Computed values

Compound & Symmetry & System & Theory & Remark & Result & measured \\
\hline
HfO2 & - & N migration by the interstitial mechanism, polar orthorhombic, charge -3 & RPA+ on r2SCAN's orbitals & r2SCAN's barrier changed by -0.35 eV from the smaller supercell to the larger, so it may not be converged in the cell's size; this method missed its lab check & migration energy along the [0 0 1] direction 1.29 eV & - \\
La$_{3}$FeO$_{6}$ & #36 & - & r2SCAN+U & - & bulk modulus 123 GPa & - \\
La$_{3}$Sn$_{4}$ & #63 & - & r2SCAN+rVV10 & - & density 6.82 g/cm^3; ΔE vs. competing phases 2 meV/atom; cohesive energy E$_{c}$ 4.65 eV per atom; electronic DOS g(E$_{F}$) 0.40 per eV per atom & - \\
BaAg$_{2}$SnS$_{4}$ & #23 & on the r2SCAN structure & DD-RSH-CAM with spin-orbit coupling & - & calculated bandgap 1.9 eV & band gap = 1.77 eV (orthorhombic, single crystal) \\